First-principles data

Compound	Symmetry	Case	Method	Remark	Surface formation energy [J m-2]
(0001) Zr2SbP surface	P6_3/mmc	a half-occupied layer of Sb termination above Zr	r²SCAN	-	1.71
niobium tin germanide (Nb12SnGe3)	Fm-3	(211) face	r²SCAN	-	1.99
(201) SbAs3Te6 surface	Cm	-	r2SCAN+rVV10	-	0.22
(110) Hg3TeS2 surface	Imm2	-	r2SCAN+rVV10	perhaps lowered by a distortion	0.32
(110) tetragonal BaNi2P4 surface	-	non-spin-polarized	r²SCAN	-	0.66
(010) CsRbKAuPb3Sn surface	Pc	-	r²SCAN	-	0.35
Zn3WN4	Pmn21	(110) surface	r2SCAN+rVV10	-	1.26
(010) intermetallic ZrAu3 surface	Pmmn	a half-occupied layer of ZrAu termination above 2 Au	r²SCAN	-	1.40